| Compound | Space group | Functional | Result |
|---|---|---|---|
| LiHF2 | #166 | DFT (r2SCAN) | fluorine electric field gradient (EFG) asymmetry parameter 0.00 |
| AuIr2Hf | #123 | DFT (r2SCAN) | hafnium electric field gradient (EFG) asymmetry parameter 0.00 |
| Ti2CuSe4 | #227 | DFT (r2SCAN) | selenium electric field gradient (EFG) asymmetry parameter 0.00 |
| sulvanite-type TaCu3Se4 | #215 | DFT (r2SCAN) | selenium electric field gradient (EFG) asymmetry parameter 0.00 |
| Pt12Cr3Hf | #123 | DFT (r2SCAN) | hafnium electric field gradient (EFG) asymmetry parameter 0.00 |
| Cs2ZnOsC6N6 | #225 | DFT (r2SCAN) | nitrogen electric field gradient (EFG) asymmetry parameter 0.00; magnitude of the N quadrupole coupling constant 2.80 MHz; frequency of the uppermost N NQR line 2.10 MHz |
| ordered Mg0.75Zn0.25Po | #215 | r2SCAN+rVV10 | polonium electric field gradient (EFG) asymmetry parameter 0.00 |
| Cs2LiCoC6N6 | #225 | DFT (r2SCAN) | nitrogen electric field gradient (EFG) asymmetry parameter 0.00; magnitude of the N quadrupole coupling constant 3.85 MHz; frequency of the uppermost N NQR line 2.89 MHz |
| Pt3TaTi2 | #74 | DFT (r2SCAN) | tantalum electric field gradient (EFG) asymmetry parameter 0.80 |
| Au2Pd4La | #139 | DFT (r2SCAN) | lanthanum electric field gradient (EFG) asymmetry parameter 0.00; palladium electric field gradient (Vzz) 10.5 ×10²¹ V/m²; palladium electric field gradient (EFG) asymmetry parameter 0.38 |